Calculated properties

At the PBEsol level, rock-salt AgCl shows a volume of the unit cell of 161.4 Å³ and a number of atoms in the cell of 8.

According to r²SCAN, tetragonal CuFSeSr (P4/nmm) has a volume of the unit cell of 145.4 Å³ and a number of atoms in the cell of 8.

According to r2SCAN+rVV10, orthorhombic NaCu$_2$O$_2$ (sodium copper oxide) (Pnma) has a volume of the unit cell of 230.6 Å³ and a number of atoms in the cell of 20.

According to r2SCAN+rVV10, Na2HfSnTe4 (P2/m) has a volume of the unit cell of 239.8 Å³ and a number of atoms in the cell of 8.

At the PBEsol level, tetragonal BaIn$_2$O$_4$ (barium indium oxide) (I4$_1$/amd) shows a volume of the unit cell (28 atoms) of 446.7 Å³ and a volume per atom of 15.95 Å³.

At the PET-MAD-S 1.6+D3(BJ) (machine-learned potential) level, monoclinic HfCl$_4$ (hafnium chloride) (P2/c) shows a volume of the unit cell (10 atoms) of 272.0 Å³.

At the r²SCAN level, vacancy-ordered double perovskite Br$_6$Cs$_2$Te (Fm$\bar{3}$m) shows a volume of the unit cell of 1358 Å³ and a number of atoms in the cell of 36.

At the PET-OMat-S (machine-learned potential) level, rhombohedral As$_3$Ga$_2$In$_5$P$_4$ (R3m) shows a volume of the unit cell (hexagonal axes) of 1100 Å³, a number of atoms in the cell of 42 and a volume per atom of 26.20 Å³.

According to vdW-DF, monoclinic Ca$_2$SnF$_8$ (calcium tin fluoride) (C2/m) has a volume of the unit cell (Z = 2) of 330.4 Å³ and a volume per atom of 15.02 Å³.

According to PBE, orthorhombic Sc$_2$GaN$_3$ (scandium gallium nitride) (Immm) has a volume of the unit cell of 132.3 Å³, a number of atoms in the cell of 12 and a volume per atom of 11.03 Å³.

At the HSE06 level, tetragonal Mg-Zn-Zr-Rh compound MgZn$_3$Zr$_4$Rh$_4$ (I4mm) shows a volume of the unit cell of 400.6 Å³, a number of formula units Z of 2 and a volume per atom of 16.69 Å³.

At the r2SCAN+rVV10 level, orthorhombic BrO$_4$Yb$_3$ (Cmcm) shows a volume of the unit cell of 517.4 Å³ and a number of formula units Z of 4.

At the PBEsol level, hexagonal Ir-Ag-Ga compound IrAgGa$_6$ (P$\bar{6}$m2) shows a volume of the unit cell of 137.5 Å³, a number of atoms in the cell of 8 and a volume per atom of 17.19 Å³.

At the HSE06 level, BaAcGe₃ (#70) shows a volume of the unit cell (Z = 16) of 2486 Å³.

According to SevenNet-l3i5 (machine-learned potential), Cu2ScN2I (I-4m2) has a volume of the unit cell (Z = 2) of 174.8 Å³ and a volume per atom of 14.57 Å³.

At the r2SCAN+rVV10 level, monoclinic K$_2$CaMgBr$_6$ (potassium calcium magnesium bromide) (P2$_1$/c) shows a volume of the unit cell of 605.6 Å³ and a number of atoms in the cell of 20.

According to BEEF-vdW, In4Se3 (Pnnm) has a volume of the unit cell of 856.8 Å³, a number of formula units Z of 4 and a volume per atom of 30.60 Å³.

At the r²SCAN level, Cu2B2SSe3 (C2) shows a volume of the unit cell of 258.2 Å³ and a number of formula units Z of 2.

At the r²SCAN level, orthorhombic Y-Fe-Al compound Y$_2$Fe$_5$Al$_5$ (Pmmm) shows a volume of the unit cell of 194.9 Å³, a number of formula units Z of 1 and a volume per atom of 16.24 Å³.

According to r2SCAN+U, cubic Ba$_2$NiUO$_6$ (barium nickel uranium oxide) (Fm$\bar{3}$m) has a volume of the unit cell of 582.8 Å³ and a number of formula units Z of 4.

According to r²SCAN, monoclinic Mn-Co-Ni compound MnCo$_2$Ni$_{12}$ (C2/m) has a volume of the unit cell of 322.2 Å³ and a number of atoms in the cell of 30.

At the MACE-MPA-0 (machine-learned potential) level, Li2LaGa (Fm-3m) shows a volume of the unit cell of 324.4 Å³, a number of formula units Z of 4 and a volume per atom of 20.28 Å³.

According to r²SCAN, monoclinic Sc$_2$V$_3$O$_8$ (scandium vanadium oxide) (C2/m) has a volume of the unit cell (Z = 2) of 281.8 Å³ and a volume per atom of 10.84 Å³.

At the Stillinger-Weber (force field) level, tetragonal ordered Cd$_{0.5}$Hg$_{0.5}$Te (I$\bar{4}$2d) shows a volume of the unit cell of 541.4 Å³ and a number of atoms in the cell of 16.

At the r²SCAN level, monoclinic F$_{10}$FrSb$_3$ (C2/m) shows a volume of the unit cell of 561.1 Å³ and a number of atoms in the cell of 28.

At the PET-OMat-S+D3(BJ) (machine-learned potential) level, HfZr2GeO8 (Amm2) shows a volume of the unit cell of 265.3 Å³ and a number of formula units Z of 2.

According to r2SCAN+rVV10, orthorhombic Ba$_3$PtN (barium platinum nitride) (Pnma) has a volume of the unit cell (20 atoms) of 565.4 Å³.

According to r²SCAN, Ni4GeAs3 (P63/mmc) has a volume of the unit cell (Z = 2) of 223.4 Å³ and a volume per atom of 13.96 Å³.

At the MACE-MPA-0 (machine-learned potential) level, B1 CTi shows a volume of the unit cell of 81.32 Å³, a number of atoms in the cell of 8 and a volume per atom of 10.17 Å³.

At the r2SCAN+rVV10 level, Sr2TeSe (P4/mmm) shows a volume of the unit cell of 121.9 Å³ and a number of formula units Z of 1.

At the r²SCAN level, antiperovskite NNd$_3$Sn shows a volume of the unit cell (Z = 1) of 125.1 Å³.

At the PBE level, CdZnW2O8 (P2) shows a volume of the unit cell (12 atoms) of 148.1 Å³.